DFT results

| Compound | Symmetry | Case | Theory | Remark | Result |
|---|---|---|---|---|---|
| La4PdZn3 | P4/mmm | - | r²SCAN | - | R at λ = 450 nm 57 %; R at λ = 550 nm 57 %; R at λ = 633 nm 58 %; R at λ = 650 nm 58 % |
| Sr2TaNbF14 | Pm | -0.75% biaxial strain in the (001) plane | r²SCAN | - | energy relative to the unstrained structure 0.497 meV atom⁻¹; ⟨σ∥⟩ (tension positive) -0.801 GPa |
| tetragonal AgCuHgSiS4 | I-4 | temperature: 300 | HSE06 | - | lattice thermal conductivity along the most conductive direction at 300 K from the Boltzmann transport equation with HSE06 1.27 W m⁻¹ K⁻¹; isotopically pure mean κL at 300 K (HSE06, BTE) 1.12 W m⁻¹ K⁻¹; four-phonon scattering fraction for heat-carrying phonons at 300 K (BTE, HSE06) 26.6 %; κ-weighted median phonon MFP (HSE06, BTE, 300 K) 52.5 nm; lattice thermal conductivity along the a axis at 300 K from the Boltzmann transport equation with HSE06 1.27 W m⁻¹ K⁻¹; HSE06 phonon thermal conductivity in the b direction at 300 K from Boltzmann transport theory 1.27 W m⁻¹ K⁻¹ |
| tetragonal PdAgGa2 | P4/mmm | - | mBEEF | - | formation energy -0.31 eV atom⁻¹ |
| tetragonal InSnSe | I4/mmm | - | r2SCAN+rVV10 | - | hyperbolic spectral bandwidth Δ(ħω) 0.00 eV; mean imaginary part of the interband dielectric function from 800 to 2500 nm 25 |
| tetragonal Zr2PdSb3 | P-4m2 | - | r2SCAN+rVV10 | - | theoretical density 8.13 g/cc; energy above the convex hull of competing phases 77 meV atom⁻¹; E_coh per atom 4.82 eV atom⁻¹; electronic density of states at the Fermi level N(EF) 0.45 per eV per atom |
| hexagonal Ti3MnCu2Al3 | P-62m | - | r²SCAN | - | ρλ along the worst axis 21.6 ×10⁻¹⁶ Ω m² |
| Hf4MnIr2 | R-3m | - | r²SCAN | - | calculated band-gap energy 0.00 eV |
| tetragonal Sr3PtO4 | I4/mmm | on the lattice of Ba3PtO4 | DD-r2SCANH | - | calculated band-gap energy 3.83 eV |
| monoclinic Sn5GeSi3C | Cm | -4.5% biaxial strain in the (001) plane, other dimensions held | PBEsol | without LO-TO splitting | maximum zone-center phonon frequency (no LO-TO splitting) 592 cm^-1 |
| YCoGa5 | P4/mmm | +2.25% biaxial strain in the (001) plane, other dimensions held | r²SCAN | - | electronic density of states near the Fermi level (within about 0.2 eV) 0.270 states/eV per atom; energy relative to the unstrained structure 10.70 meV atom⁻¹; ⟨σ∥⟩ (tension positive) 4.547 GPa |
| monoclinic Sm2RuGe2 | C2/m | - | r²SCAN | - | small-sphere absorption in water over the 400–700 nm range 13 μm²/μm³; small-sphere absorption in water over the 700–1350 nm range 5.5 μm²/μm³ |
| monoclinic Li2UBr6 | C2/m | - | r2SCAN+U | - | 11 component of the elastic stiffness tensor in Voigt notation 14.2 GPa; 12 component of the elastic stiffness tensor in Voigt notation 5.8 GPa; 13 component of the elastic stiffness tensor in Voigt notation 6.7 GPa; 22 component of the elastic stiffness tensor in Voigt notation 25.9 GPa; 23 component of the elastic stiffness tensor in Voigt notation 9.6 GPa; 33 component of the elastic stiffness tensor in Voigt notation 37.8 GPa |
| amorphous yttrium-oxygen (40 at.% Y and 60 at.% O) | - | interstitial nitrogen atom, mean over sites, Fermi level at the valence band's top, against N2 molecules | r²SCAN | the same calculation in HSE06 failed its lab check; a learned potential made the glass | formation energy E^f[X^q] at q = +1 1.91 eV; formation energy E^f[X^q] at q = 0 3.13 eV; formation energy E^f[X^q] at q = -1 4.74 eV; formation energy E^f[X^q] at q = -2 7.25 eV; formation energy E^f[X^q] at q = -3 9.15 eV |
| gamma-calcium orthogermanate | - | - | PBE0 | - | calculated band-gap energy 6.21 eV |
| trigonal Sr2CaSe3 | P-3m1 | - | r2SCAN+rVV10 and r2SCAN | - | averaged LO-phonon energy ELO 28 meV |
| trigonal LiInNpCl6 | P-31c | - | r2SCAN+U | - | opposite-spin valence band edge below the VBM 0.08 eV; opposite-spin conduction band edge above the CBM 0.71 eV |
| orthorhombic dimolybdenum carbide | Pbcn | dilute-limit Bi incorporation | r²SCAN | it replaces Mo | heat of solution ΔH_sol at the solubility limit 5.33 eV; volume change 9.5 Å³ per solute atom |
| tetragonal VPt6Sb | P4/mmm | - | r2SCAN with spin–orbit coupling | - | magnetic anisotropy constant K 3.48 MJ/m³; magnetocrystalline anisotropy (MCA) 2.7 meV per magnetic atom; net spin magnetization 0.19 T |
| orthorhombic CaCe2ThN4 | Cmmm | - | r²SCAN | - | theoretical density 7.53 g/cc; energy above the convex hull of competing phases 37 meV atom⁻¹; E_coh per atom 6.02 eV atom⁻¹; electronic density of states at the Fermi level N(EF) 0.64 per eV per atom |
| monoclinic iron(III) fluoride | C2/m | - | r2SCAN+U+rVV10 | - | effective mass of holes at an angle of 9° to [101] 4.0 m0; hole effective mass along b 18 m0 |
| tetragonal Ru2ZrIn | P4/mmm | - | r²SCAN | - | N_4d(EF) of Ru in states/(eV·Ru atom) 0.65; N_4d(EF) of Zr in states/(eV·Zr atom) 0.45; N_5s(EF) of In in states/(eV·In atom) 0.013; N_5p(EF) of In in states/(eV·In atom) 0.20 |
| tetragonal Mg2ZrSn | P4/mmm | - | r²SCAN | - | logarithmic volume derivative of the magnetic moment 8.66; bulk modulus (K) 72.7 GPa |
| Cu5Zn2Al | - | thin (100)-oriented layer, about 7 Å thick ({110} on the underlying tetragonal axes), with Sn for the outermost Al | HSE06 | - | calculated band-gap energy 0.00 eV |
| rutile tin dioxide | - | gallium–nitrogen defect pair (Ga_Sn–N_O) | r²SCAN | Ga_Sn–N_O(+4) may not be converged; Ga_Sn–N_O(+3) has rearranged away from the named sites | transition level ε(4+/3+) measured from the VBM 0.33 eV |
| tetragonal MgCdSnPbS4 | I-4 | - | LDA | - | calculated smallest direct gap 1.067 eV |
| cubic NbIr3(100)/cubic titanium nitride (100) junction, lattice match 2 | - | - | r2SCAN+rVV10 | - | interface separation energy 2.91 J/m²; minimum distance across the interface d_min 2.17 Å; contact potential 2.16 eV |
| orthorhombic V3C2 | Immm | - | r²SCAN | - | net spin moment 0.00 Bohr magnetons per atom |
| tetragonal Mg4VO5 | I4/m | temperature: 300, mass of: V, mass: 24.3 | Boltzmann equation in r2SCAN+U, with V's mass set to 24.3 | - | average frequency-normalised phonon broadening at 300 K from Boltzmann transport in r2SCAN+U with a modified mass for one element 0.60 %; off-diagonal fraction of the phonon thermal conductivity at 300 K in an r2SCAN+U BTE calculation with the mass of one atomic species changed 1.97 %; four-phonon scattering fraction for heat-carrying phonons at 300 K (BTE, r2SCAN+U, one element's mass changed) 8.1 %; mean free path Λ50 at which the normalised cumulative κ_lat reaches 0.5 (r²SCAN+U BTE, one element's mass modified, T = 300 K) 56.9 nm |
| cubic Fe2Pd6B | Fm-3m | - | r2SCAN with spin–orbit coupling | - | orbital moment μL of Pd for spins parallel to the a axis 0.013 μ_B |
| amorphous silicon titanium oxide (Ti/(Si+Ti) = 0.18) | - | - | r2SCAN+rVV10 | a learned potential made the glass | density (d) 2.422 g/cc; Young modulus 64.0 GPa; mean cation coordination number 4.07; average bond distance 1.658 Å; ΔEf -3.02 eV atom⁻¹ |
| cubic Ba2ScHfS6 | Fm-3m | - | r2SCAN+rVV10 | - | formation energy -2.08 eV atom⁻¹ |